Simulation summary

We ran HSE06 on Hf_Ge in GeO2 glass (remark: this method missed its lab check; a learned potential made the glass) and found that its standard deviation of the vertical +1 → 0 trap level above the valence band edge, taken over sites is 0.47 eV.
Measurements on ScF3 (Pm-3m) find a cohesive energy of 5.86 eV per atom (heats of formation) and a density of 2.5 g/cm³. We ran r2SCAN on cubic scandium fluoride and found that its E_above_hull is 0.0 meV/atom, its cohesive energy is 5.92 eV/atom and its D_calc is 2.59 g/cm3.
We ran r2SCAN on CaNiGe2 (Cmcm) and found that its principal EFG component Vzz at the Ca site is 1.26 ×10²¹ V/m², its electric field gradient asymmetry η at the calcium nucleus is 0.49, its modulus of the calcium nuclear quadrupole coupling e²Qq/h is 1.24 MHz, its highest ν_NQR(Ca) is 0.259 MHz, its principal EFG component Vzz at the Ni site is 2.58 ×10²¹ V/m² and its electric field gradient asymmetry η at the nickel nucleus is 0.93.
When YPuO4 (P4/mmm) is calculated with r²SCAN+U, the magnetization M is 0.50 μB per atom.
We ran r2SCAN on Er2Rh3Si (R-3m) and found that its N(EF) is 0.49 per eV per atom.
We ran r2SCAN on the (1 0 1) surface of Sc5Se7 (C2/m) (top layer Se, then Se, Se and Sc) and found that its surface energy per unit area is 0.52 J m-2.
When H_i in Zn3Te2Se (Cc) (in the growth that favours it most) is calculated with r²SCAN+rVV10 with HSE06 band edges, the formation energy ΔEf with the Fermi level at the center of the bandgap is 2.21 eV.
When holes in Ba2ScTaS6 (P21/c) is calculated with HSE06+SOC, the S at carrier concentration 1e+18 cm⁻³ and T = 900 K is 791 uV/K, the S at carrier concentration 1e+19 cm⁻³ and T = 900 K is 598 uV/K, the S at carrier concentration 1e+20 cm⁻³ and T = 900 K is 401 uV/K and the S at carrier concentration 1e+21 cm⁻³ and T = 900 K is 211 uV/K.
When LaNiRhSb2 (P4/nmm) is calculated with r2SCAN, the 11 component of the elastic stiffness tensor in Voigt notation is 161 GPa, the 12 component of the elastic stiffness tensor in Voigt notation is 82.4 GPa, the 13 component of the elastic stiffness tensor in Voigt notation is 87.7 GPa, the 33 component of the elastic stiffness tensor in Voigt notation is 166 GPa, the 44 component of the elastic stiffness tensor in Voigt notation is 53.3 GPa and the 66 component of the elastic stiffness tensor in Voigt notation is 49.5 GPa.
We ran r2SCAN on the (2 0 -1) surface of Sc8Te3 (C2/m) (top layer Te, then Sc (out of ScTe) and Te and, on the other side, top layer Te (out of ScTe), then ScTe) and found that its mean surface energy γ is 0.91 J m-2 and its mean direction-averaged surface stress (tensile positive) is 0.5 N/m.
When WFe3 (Pm-3m) is calculated with r2SCAN, the atomic volume is 12.0 Å3/atom.
When C2H8N2O7V2Zn2 (P21) is calculated with r²SCAN+U+rVV10, the mh* along b is 6.4 m_e, the valence-band hole effective mass at an angle of 10° to a is 11 m_e and the hole effective mass at 10 degrees from the direction perpendicular to the ab plane is 35 m_e.
When Sc3Te4 (Pbam) is calculated with r²SCAN+rVV10, the bare intraband plasma frequency ħω_p is 2.09 eV, the smallest principal value of unscreened ħω_p is 1.69 eV, the lowest plasmon energy ħω_pl is 16.69 eV, the αs (opaque sample) is 67 %, the daylight transmittance of a 10 nm film is 40 % and the energy width ΔE of the hyperbolic window is 0.12 eV.
When Ba2MgSb2 (Cmc21) is calculated with r²SCAN+rVV10 and r²SCAN, the largest longitudinal component of the piezoelectric stress tensor in any direction is 0.45 C/m², the effective d33 along the optimum direction is 20.1 pC/N, the maximum piezoelectric strain constant in shear is 30.5 pC/N, the abs(dh) is 3.7 pC/N, the maximum longitudinal piezoelectric voltage coefficient is 139 mV m/N and the largest squared thickness coupling factor is 3.6 %.
We ran r²SCAN+rVV10 on Ba5Sb3Cl (P63/mcm) and found that its E_above_hull is 0.0 meV/atom, its cohesive energy is 3.98 eV/atom, its D_calc is 5.29 g/cm3 and its spin-orbit-corrected formation energy per atom is -1.663 eV/atom.
We ran LDA on TaB2F8 (C2/m) (remark: doubtful: it includes the strain energy of another functional's geometry) and found that its ΔEf is -2.49 eV/atom.
We ran r²SCAN+SOC on InN (indium nitride) (remark: The undoped crystal's own electrons and holes change the coefficient by 10 μV/K or more up to 10¹⁹ per cm³ at 300 K, up to 10²⁰ at 600 K and up to 10²⁰ at 900 K, and the second set's often at heavier doping and lower temperature too. Those values, of which some even have their sign reversed, hang on the gap, and on giving electrons and holes the same relaxation time. r2SCAN usually makes a gap too narrow. HSE06 gives these bands a gap of 0.68 eV) and found that its intrinsic conductivity per unit relaxation time (σ/τ) at T = 300 K is 0.33 ×10¹⁸ per Ω m s, its intrinsic conductivity per unit relaxation time (σ/τ) at T = 600 K is 1.2 ×10¹⁸ per Ω m s and its intrinsic conductivity per unit relaxation time (σ/τ) at T = 900 K is 2.6 ×10¹⁸ per Ω m s.
When Sc2MnFe3 (P63/mmc) is calculated with r2SCAN, the Sc 3d orbital occupancy per atom is 2.0, the occupied Sc 3d band center relative to the Fermi level is -1.71 eV, the Mn 3d orbital occupancy per atom is 5.7, the occupied Mn 3d band center relative to the Fermi level is -2.68 eV, the Fe 3d orbital occupancy per atom is 6.8 and the occupied Fe 3d band center relative to the Fermi level is -2.28 eV.
When CsRb2KBr4 (P2/m) is calculated with r²SCAN+rVV10 shifted to the HSE06 gap, the static index of refraction (electronic only) is 1.61, the ε_inf is 2.59, the index of refraction n for 589 nm light is 1.63, the birefringence in the long-wavelength limit is 0.001, the birefringence at 589 nm is 0.002 and the Abbe number (νd) is 38.
We ran r²SCAN+rVV10 on Sr9As4S15 (R3m) and found that its 11 component of the elastic stiffness tensor in Voigt notation is 74.5 GPa, its 12 component of the elastic stiffness tensor in Voigt notation is 27.0 GPa, its 13 component of the elastic stiffness tensor in Voigt notation is 26.8 GPa, its 33 component of the elastic stiffness tensor in Voigt notation is 69.3 GPa, its 44 component of the elastic stiffness tensor in Voigt notation is 23.9 GPa and its 14 component of the elastic stiffness tensor in Voigt notation is -5.7 GPa.
We ran PBEsol on CeSeF (P4/nmm) and found that its R at 589 nm is 27.34 %, its index of refraction n for 589 nm light is 3.052, its extinction coefficient at 589 nm is 0.618, its index of refraction n for 193 nm light is 2.107 and its extinction coefficient at 193 nm is 2.274.
We ran r²SCAN+rVV10 on the (10-12) surface of W2Si3As3TeS3 (P-6) (remark: may be polar) and found that its surface energy per unit area is 0.95 J m-2.
We ran r2SCAN on NbPd2 (Immm) and found that its Nb rms displacement from equilibrium along a, ⟨u_a²⟩^(1/2), at 298 K is 0.074 Å, its b-axis RMS displacement of Nb at 298 K is 0.062 Å, its root-mean-square displacement of niobium along the c axis at 298 K is 0.064 Å, its Pd rms displacement from equilibrium along a, ⟨u_a²⟩^(1/2), at 298 K is 0.071 Å, its b-axis RMS displacement of Pd at 298 K is 0.069 Å and its root-mean-square displacement of palladium along the c axis at 298 K is 0.066 Å.
We ran r²SCAN+rVV10 on FrPb2F5 (I4/mmm) and found that its atomic volume is 19.1 Å3/atom.